Computed values

| Formula | Space group | Functional | Largest coupling of a shear thickness vibration [%] | Largest transverse coefficient e31,f of a clamped film [C/m²] | Largest harvesting figure e31,f²/ε [GPa] |
|---|---|---|---|---|---|
| LiBr | F-43m | r²SCAN | 6.2 | 0.18 | 0.7 |